DFT results

We ran PBEsol+DMFT on Mn$_{3}$Cu in No. 59 (-0.75% uniaxial strain along [001]) and found that its electronic specific heat coefficient C$_{el}$/T is 24.964 mJ/(mol K²).